ThNI (P4/nmm, #129) was studied in SevenNet-l3i5+D3(BJ) (machine-learned potential), where its conventional cell volume equals 153.8 Å³ and its number of formula units Z equals 2.
Within PBE, Ga3Al2As4P (Cm, #8) is found to have a conventional cell volume of 465.2 Å³ and a number of formula units Z of 2.
Within r2SCAN, Y8AlSi2O16(AsO4) (P1) is found to have a conventional cell volume of 409.9 Å³ and a number of atoms in the cell of 32.
LaAl3C3 (P6_3/mmc, #194) was studied in PET-MAD-S 1.6 (machine-learned potential), where its conventional cell volume (Z = 2) equals 188.1 Å³ and its volume per atom equals 13.44 Å³.
Within HSE06, AlPTe3Se (P1, #1) is found to have a conventional cell volume (Z = 1) of 195.2 Å³.
YZr2N3 (I4/mmm) was studied in PET-MAD-S 1.6 (machine-learned potential), where its conventional cell volume (Z = 2) equals 154.6 Å³.
Within r2SCAN, WVZrSnS8 (P-1, #2) is found to have a conventional cell volume (12 atoms) of 260.0 Å³.
Within r2SCAN+U, CsNaFe9(PO4)6F2 (P-1) is found to have a conventional cell volume of 524.2 Å³ and a number of atoms in the cell of 43.
Pd2GeSi (P4/mmm, #123) was studied in PBE, where its conventional cell volume equals 61.98 Å³, its number of formula units Z equals 1 and its volume per atom equals 15.49 Å³.
NaCrO(SO4) (C2/c, #15) was studied in r2SCAN+U, where its conventional cell volume equals 355.8 Å³, its number of formula units Z equals 4 and its volume per atom equals 11.12 Å³.
Ge3Si3N8 (R-3m, #166) was studied in PET-MAD-S 1.6+D3(BJ) (machine-learned potential), where its conventional cell volume (hexagonal axes) equals 373.8 Å³, its number of formula units Z equals 3 and its volume per atom equals 8.899 Å³.
Within PET-MAD-S 1.6+D3(BJ) (machine-learned potential), AsSCl (P3m1, #156) is found to have a conventional cell volume of 66.88 Å³ and a number of atoms in the cell of 3.
CrRu5Si4 (P4/mmm, #123) was studied in PET-OMat-S (machine-learned potential) (remark: not the ground state), where its conventional cell volume equals 127.2 Å³ and its number of atoms in the cell equals 10.
Gd2Al (Pnma, #62) was studied in r2SCAN, where its conventional cell volume (12 atoms) equals 324.4 Å³.
Within PBE, MgPbSSe (R3m) is found to have a conventional cell volume (hexagonal axes) of 286.3 Å³ and a number of atoms in the cell of 12.
Within r2SCAN, SrCu2O2 (I41/amd) is found to have a conventional cell volume (20 atoms) of 293.0 Å³.
CaNi4Sn2 (I4/mcm, #140) was studied in PBEsol, where its conventional cell volume (Z = 4) equals 448.3 Å³.
K2AgTlI4 (P2/m, #10) was studied in rVV10, where its conventional cell volume (8 atoms) equals 316.8 Å³.
NaS (R3m) was studied in vdW-DF2, where its conventional cell volume (hexagonal axes, 12 atoms) equals 280.6 Å³.
Within r2SCAN, V2MoP3 (R32, #155) is found to have a conventional cell volume (hexagonal axes, 18 atoms) of 246.3 Å³.
cubic perovskite NaTaO3 was studied in B3LYP, where its conventional cell volume (5 atoms) equals 62.39 Å³ and its volume per atom equals 12.48 Å³.
ZrTiNb6 (R-3m) was studied in r2SCAN, where its conventional cell volume (hexagonal axes) equals 442.6 Å³ and its number of formula units Z equals 3.
SrIrNiB2 (I-4m2) was studied in PBEsol, where its conventional cell volume (10 atoms) equals 145.2 Å³.
CuHg3Se4 (I-42m, #121) was studied in r2SCAN, where its conventional cell volume equals 429.0 Å³ and its number of formula units Z equals 2.